When Cr3S4-type Co₃Se₄ is calculated with DFT-r2SCAN, the largest atomic magnetic moment is 2.09 μB, the net magnetization is 0.00 T, the absolute value of the spin polarization at EF is 0.0 % and the energetic preference for ferromagnetism over the lowest-lying alternative ordering is -74 meV per magnetic atom.
When AlAs with 45% GaAs, doped with 10^19.55 cm⁻³ C, grown at 900 °C with anion share 0.7 is calculated with VASP (PBEsol with hybrid band edges), the log₁₀(p/cm⁻³) is 18.58, the log10 of the compensating charge density in e/cm³ is 19.02, the log10 of the solid solubility limit in atoms/cm³ is 14.91 and the μ − μ_sat is 1.36 eV.
When α-K₂Te₂ is calculated with r2SCAN+rVV10, the mh* along the heaviest direction is 2.09 m_e, the separation ΔE between the top valence band and the next lower band at the hole band edge is 0.00 eV, the minimum energy separation to the next conduction band for states near the CBM is 0.02 eV, the smallest separation ΔE_min to the next band for near-edge hole states is 0.00 eV, the mean effective mass m* of the heavier charge carrier is 1.18 m_e and the electron–hole directional contrast is 3.0.
When tetragonal WTaZr₂N₂ (P4mm) is calculated with r2SCAN+SOC, the electronic density of states near the Fermi level (within about 0.2 eV) is 0.791 states/eV per atom.